Calculated properties

When the (001) surface of AuAsTe in C2/m (13.1 Å film) is calculated with r2SCAN+D3(BJ) (remark: doubtful: it includes the strain energy of another functional's geometry), the surface energy is 0.33 J/m². We ran r2SCAN + SOC on free holes in CdAl₄As₄S in R3m and found that its highest power factor over relaxation time (with a coefficient of at least 100 microvolt per K, 300 K) is 2.5 ×10¹⁰ W/(m K² s) and its highest power factor over relaxation time (with a coefficient of at least 100 microvolt per K, 600 K) is 13 ×10¹⁰ W/(m K² s). We ran B3LYP on LiGaO2 in Pna21 and found that its isotropic shear modulus is 53.3 GPa, its isotropic Young's modulus is 134 GPa, its isotropic Poisson's ratio is 0.255, its elastic constant C11 is 182 GPa, its elastic constant C12 is 65.6 GPa and its elastic constant C13 is 49.1 GPa. When the Ga₀.₁₂₅Al₀.₈₇₅As/AlP₀.₃₁₂₅As₀.₆₈₇₅ heterojunction on GaAs(001) is calculated with HSE06 + SOC, the electron barrier from the first layer into the second is -0.217 eV, the hole barrier from the first layer into the second is 0.182 eV, the calculated first layer's gap is 1.965 eV and the calculated second layer's gap is 1.930 eV. When the silicon vacancy (V_Si) in orthorhombic Ba₂SiO₄ is calculated with r2SCAN with HSE06 band edges (remark: further charges may be stable), the unpaired electrons (charge -4) is 0.00. When C₇H₁₂Cl₆N₆O₆ in C2 is calculated with r2SCAN+rVV10, the bulk over shear modulus is 2.37, the longitudinal sound speed is 4.01 km/s, the transverse sound speed is 2.08 km/s, the mean sound speed is 2.33 km/s, the Debye temperature is 307 K and the minimum lattice thermal conductivity is 0.89 W/(m K). When Y2FePdC in P4/mmm is calculated with r2SCAN, the electrons per atom (filled shells, Y 4d) is 2.0, the band centre from the Fermi level (filled shells, Y 4d) is -2.24 eV, the electrons per atom (filled shells, Fe 3d) is 6.7, the band centre from the Fermi level (filled shells, Fe 3d) is -2.20 eV, the electrons per atom (filled shells, Pd 4d) is 9.3 and the band centre from the Fermi level (filled shells, Pd 4d) is -2.96 eV. When substitutional praseodymium on the zinc site (Pr_Zn) in ZnTi(BO₃)₂ in P2₁/c (in the growth limit that most favours this defect) is calculated with r2SCAN with HSE06 band edges (remark: further charges may be stable), the formation energy with Fermi level at valence band top (charge +1) is -2.02 eV and the formation energy with Fermi level at valence band top (charge 0) is 1.44 eV. When K₆Li₃Al₃Sb₂As₄ in Ibam is calculated with HSE06, the calculated least direct gap is 2.05 eV and the calculated band gap with spin-orbit coupling is 1.94 eV. When substitutional magnesium on the indium site (Mg_In) in InTa(PO₄)₂(SO₄) in Cc (in the growth limit that most favours this defect) is calculated with r2SCAN with HSE06 band edges (remark: further charges may be stable), the formation energy with Fermi level at valence band top (charge -1) is 2.95 eV. When conduction-band electrons in cesium magnesium hydride (CsMgH₃) in R3̄m is calculated with r2SCAN + SOC, the Seebeck coefficient at 300 K (doping 1e+18 per cm³) is -375 μV/K, the Seebeck coefficient at 300 K (doping 1e+19 per cm³) is -188 μV/K and the Seebeck coefficient at 300 K (doping 1e+20 per cm³) is -56 μV/K. When the amorphous-SiO₂/mostly crystalline HfO₂ interface with an oxide layer of U and Zr in a 50:50 ratio is calculated with r2SCAN (remark: a learned potential made the glass), the threshold shift is -0.184 V, the added thickness is 3.371 Å and the energy per cation from its crystalline oxide is 0.351 eV. When the oxygen vacancy (V_O) in barium aluminum niobium oxide (Ba₂AlNbO₆) in Fm3̄m is calculated with r2SCAN with HSE06 band edges, the transition level above valence band (+2/+1) is 3.22 eV, the transition level below conduction band (+2/+1) is 1.26 eV, the transition level above valence band (+1/0) is 3.89 eV, the transition level below conduction band (+1/0) is 0.60 eV, the transition level above valence band (0/-1) is 4.23 eV and the transition level below conduction band (0/-1) is 0.25 eV. We ran HSE06 on lanthanum bismuth oxide (La₂Bi₂O₇) in P2₁ and found that its calculated band gap is 1.44 eV. We ran r2SCAN on strontium platinum silver nitride (Sr₆PtAg₂N) in P2₁/c and found that its volume is 31.7 Å³ per atom. When tetradymite-type Bi2Te2Se in R-3m (at 600 K) is calculated with r2SCAN+rVV10, the median free path (heat carriers) is 20 nm, the median speed (heat carriers) is 1.4 km/s and the median lifetime (heat carriers) is 14 ps. When Bi₃O₂(PO₄)₂ in P1̄ is calculated with r2SCAN, the formation energy is -1.84 eV per atom. When the neutral aluminum vacancy (V_Al) in barium aluminum fluoride (BaAlF₅) in P2₁2₁2₁ (at the Al-rich extreme) is calculated with r2SCAN, the unrelaxed formation energy is 18.69 eV and the change of net moment is 1 μB. When interstitial O in amorphous In2O3 (mean over sites) is calculated with HSE06 (remark: this method failed its lab check; a learned potential made the glass), the transition level above valence band (+1/0) is 0.81 eV, the transition level below conduction band (+1/0) is 1.31 eV, the transition level above valence band (-1/-2) is 1.50 eV, the transition level below conduction band (-1/-2) is 0.62 eV, the transition level above valence band (0/-2) is 2.05 eV and the transition level below conduction band (0/-2) is 0.07 eV. We ran r2SCAN on the Mg-Nb-Zn-In compound MgNbZnIn in Pmmm and found that its shear modulus is 68.0 GPa, its Young's modulus is 167 GPa, its Poisson ratio is 0.23, its density is 6.88 g/cm³, its hydrostatic bulk modulus is 101 GPa and its universal anisotropy index is 0.15. We ran r2SCAN+rVV10 on Rb2SnSb in Pbcm and found that its electrons per atom (filled shells, Sb 5s) is 1.7, its band centre from the Fermi level (filled shells, Sb 5s) is -9.25 eV, its electrons per atom (filled shells, Sb 5p) is 4.1 and its band centre from the Fermi level (filled shells, Sb 5p) is -2.33 eV. We ran PBEsol+U, of the electrons alone, at long wavelengths on Na₄Eu(CN₂)₃ in Im3̄m and found that its birefringence is 0.000 and its refractive index is 1.867. When the (101) surface of Ni2W(CN)8 in I4/mcm (ending in C over C (out of CN), N (out of CN) and N, from the bulk band edges) is calculated with r2SCAN, the surface electron affinity is 3.92 eV. We ran r2SCAN + SOC on holes in Er2O2(CN2) in P-3m1 and found that its highest power factor over relaxation time (300 K) is 16 ×10¹⁰ W/(m K² s), its highest power factor over relaxation time (600 K) is 37 ×10¹⁰ W/(m K² s) and its highest power factor over relaxation time (900 K) is 52 ×10¹⁰ W/(m K² s). When InGa3Te3Se in P3m1 is calculated with HSE06+D3, the lowest optical phonon at the zone centre (negative if imaginary) is 12.13 cm⁻¹. We ran r2SCAN on the Nb-V-Ru compound NbV₃Ru₄ in P4/mmm and found that its mean Bader basin volume (Nb) is 14.8 Å³, its mean Bader basin volume (V) is 9.0 Å³ and its mean Bader basin volume (Ru) is 17.6 Å³. We ran PET-OMat-S (machine-learned potential) on ordered SnS₀.₂₅Te₀.₇₅ in C2/m and found that its bulk modulus is 41 GPa. As measured, undoped Li2B4O7 (I41cd) has an optical gap of 7.3 eV (absorption edge). We ran DSH on substitutional fluorine on the oxygen site (F_O) (site 3 of 4) in Li₂B₄O₇ in I4₁cd (on 1 of 28 sublattice sites) (remark: doubtful) and found that its calculated widest gap near the Fermi level is 5.048 eV. When substitutional indium on the cadmium site (In_Cd) in ordered Mg₀.₅Cd₀.₅GeAs₂ in I4̄ (in the growth limit that most favours this defect) is calculated with r2SCAN+rVV10 with HSE06 band edges, the formation energy with Fermi level at valence band top (charge +1) is -0.34 eV and the formation energy with Fermi level at valence band top (charge 0) is 0.76 eV. When the Ba-Ni-Ga compound Ba₃Ni₂Ga₉ in Immm is calculated with r2SCAN, the resistivity times mean free path along worst axis is 34.7 ×10⁻¹⁶ Ω m². When the 2D heterostructure ZrNBr/SnS is calculated with HSE06 with r2SCAN's spin-orbit shift, the calculated lower sheet's gap is 2.13 eV and the calculated upper sheet's gap is 2.58 eV. When Hg₂Mo₂TeO₉ in P2₁/c is calculated with r2SCAN, the distance to the next valence band is 0.09 eV.